First-principles data

formula  space group  system  functional  result  measured
Hf₄ZnAl  C2/m, No. 12  -  r2SCAN  mean interband ε2 from 800 to 2500 nm 23  -
ZrPt  Cmcm  -  r2SCAN+D3  formation energy -1.20 eV per atom  formation enthalpy = -190 kJ/mol
RuAl₂  Fddd, No. 70  Ge_Al defect  DD-RSH-CAM  transition level above valence band (+1/0) 0.35 eV; transition level below conduction band (+1/0) 0.01 eV  -
Cs₂MgCdBi₂  P4̄m2, No. 115  -  r2SCAN+rVV10 shifted to the HSE06 gap  calculated onset above band gap 0.13 eV; onset of direct absorption at 10 per μm 1.83 eV; direct absorption at 589 nm 19 per μm; efficiency of an ideal solar cell 0.5 μm thick by direct absorption 9.5 %  -
NbSi₃C₄  P3m1, No. 156  -  r2SCAN  formation energy -0.14 eV per atom  -
RaCeCl₄  C2/c, No. 15  -  r2SCAN+U  mean Bader charge (Ra) 1.67 e; mean Bader charge (Ce) 1.55 e; mean Bader charge (Cl) -0.80 e  -
Ni3Zn2Al8  Cmmm  -  r2SCAN  mean Bader charge (Ni) -2.57 e; mean Bader charge (Zn) -2.32 e; mean Bader charge (Al) 1.54 e  -
Hf₂Ta₂C₃  C2/m, No. 12  compare: mixture  RPBE against the same mixture relaxed again  energy in RPBE above the mixture of its competing phases 21 meV per atom  -
hexagonal Pr₂O₃  -  at 300 kelvin  r2SCAN  lattice thermal conductivity (a) 5.2 W/(m K); lattice thermal conductivity (b) 5.2 W/(m K); lattice thermal conductivity (c) 5.0 W/(m K)  -
LiMg₂Rh  Fm3̄m, No. 225  -  r2SCAN  unscreened plasma energy of free electrons 6.05 eV; lowest plasmon 5.83 eV; plasmonic quality −ε1/ε2 at 633 nm 0.92; sunlight absorbed by an opaque piece 29 %; daylight through a 10 nm film 34 %; mean interband ε2 from 800 to 2500 nm 30  -
Bi6WO12  R-3  interstitial O  r2SCAN+rVV10 with HSE06 band edges  transition level above valence band (+2/0) 0.38 eV; transition level below conduction band (+2/0) 2.94 eV; transition level above valence band (0/-1) 1.03 eV; transition level below conduction band (0/-1) 2.29 eV; transition level above valence band (-1/-2) 1.81 eV; transition level below conduction band (-1/-2) 1.52 eV  -
Mn₂Co₅GeB₂  P4/mbm, No. 127  -  r2SCAN  resistivity times mean free path along worst axis 26.6 ×10⁻¹⁶ Ω m²; spin polarisation of current 37 %  -
VNi₁₂Ga₃  P4/mmm, No. 123  -  r2SCAN  mean Bader charge (V) 1.17 e; mean Bader charge (Ni) -0.21 e; mean Bader charge (Ga) 0.45 e  -
TiSBr  Pmmn  -  rev-vdW-DF2  density 4.15 g/cm³; energy above competing phases 6 meV/atom; states at Fermi level 0.50 per eV per atom  -
Ti₄N₃  Cmmm, No. 65  -  r2SCAN  mean phonon frequency (Ti) 275 cm-1; mean phonon frequency (N) 543 cm-1  -
Ba₃SiO₅  P4̄3m, No. 215  electrons  HSE06 + SOC  Seebeck coefficient at 900 K (doping 1e+18 per cm³) -526 μV/K; Seebeck coefficient at 900 K (doping 1e+19 per cm³) -329 μV/K; Seebeck coefficient at 900 K (doping 1e+20 per cm³) -148 μV/K  -